{"formula": "monoclinic HfO2", "case": "pair made of Sr replacing Hf and Sc replacing Hf", "xc": "DFT (r2SCAN)", "remark": "the host may rearrange around Sc_Hf–Sr_Hf(0); the host may rearrange around Sc_Hf–Sr_Hf(-1)", "transition level above valence band (0/-1) [eV]": 0.25}
{"formula": "beta-TaON", "case": "H in an interstitial position", "xc": "r2SCAN with HSE06 band edges", "transition level above valence band (+1/-1) [eV]": 2.80, "transition level below conduction band (+1/-1) [eV]": 0.32}
{"formula": "BiNbO4", "sg": "P-1, No. 2", "case": "H in an interstitial position", "xc": "hybrid DFT (HSE06)", "transition level above valence band (+1/0) [eV]": 3.11, "transition level below conduction band (+1/0) [eV]": 0.73, "transition level above valence band (0/-1) [eV]": 3.49, "transition level below conduction band (0/-1) [eV]": 0.35}
{"formula": "a-Ga0.4O0.6", "case": "F in an interstitial position, mean over sites", "xc": "DFT (r2SCAN)", "remark": "the same calculation in HSE06 failed its lab check; a learned potential made the glass", "transition level above valence band (0/-1) [eV]": 0.30}
{"formula": "BaSm2PtO5", "sg": "P4/mbm, No. 127", "case": "vanadium replacing Pt", "xc": "hybrid DFT (HSE06)", "remark": "4f levels left out", "transition level above valence band (+2/+1) [eV]": 0.83, "transition level below conduction band (+2/+1) [eV]": 3.07, "transition level above valence band (+1/0) [eV]": 2.09, "transition level below conduction band (+1/0) [eV]": 1.81, "transition level above valence band (0/-2) [eV]": 3.11, "transition level below conduction band (0/-2) [eV]": 0.79}
{"formula": "NaAgZnF4", "sg": "Imma, No. 74", "case": "F self-interstitial", "xc": "r2SCAN with HSE06 band edges", "remark": "Its formation energy is below zero at every Fermi level, so either the crystal takes up this defect in bulk, or a competing phase that would limit it isn't listed", "transition level above valence band (0/-1) [eV]": 2.62, "transition level below conduction band (0/-1) [eV]": 1.16}
{"formula": "calcium titanate-type MgAl2O4", "case": "Be replacing Al", "xc": "hybrid DFT (HSE06)", "remark": "further charges may be stable", "transition level above valence band (+1/0) [eV]": 0.37, "transition level below conduction band (+1/0) [eV]": 6.74, "transition level above valence band (0/-1) [eV]": 1.03, "transition level below conduction band (0/-1) [eV]": 6.09}
{"formula": "ScNbO4", "sg": "Pnc2", "case": "O vacancy, site 4c at 0.19 0.21 0.29", "xc": "DD-RSH-CAM", "remark": "further charges may be stable", "transition level above valence band (+2/+1) [eV]": 3.98, "transition level below conduction band (+2/+1) [eV]": 1.93, "transition level above valence band (+1/0) [eV]": 4.87, "transition level below conduction band (+1/0) [eV]": 1.03}
{"formula": "Ag2HgSnTe2S2", "sg": "C2, No. 5", "case": "Sn vacancy", "xc": "r2SCAN+rVV10 with HSE06 band edges", "remark": "further charges may be stable", "transition level above valence band (+2/-2) [eV]": 0.55, "transition level below conduction band (+2/-2) [eV]": 0.10}
{"formula": "cubic BaZrO3", "sg": "Pm-3m, No. 221", "case": "O vacancy", "xc": "r2SCAN with HSE06 band edges", "remark": "further charges may be stable", "transition level above valence band (+2/+1) [eV]": 3.37, "transition level below conduction band (+2/+1) [eV]": 1.32, "transition level above valence band (+1/0) [eV]": 4.27, "transition level below conduction band (+1/0) [eV]": 0.42}
{"formula": "Mg2ZnO3", "sg": "Cmc21", "case": "interstitial O", "xc": "hybrid DFT (HSE06)", "transition level above valence band (+1/0) [eV]": 0.53, "transition level below conduction band (+1/0) [eV]": 3.77, "transition level above valence band (0/-2) [eV]": 3.50, "transition level below conduction band (0/-2) [eV]": 0.80}
{"formula": "low quartz (SiO2)", "case": "pair made of a Si vacancy and C replacing Si", "xc": "DFT (r2SCAN)", "remark": "C_Si–v_Si(0) may not be converged; the host may rearrange around C_Si–v_Si(-1); C_Si–v_Si can rearrange into a lower defect", "transition level above valence band (0/-1) [eV]": 2.94}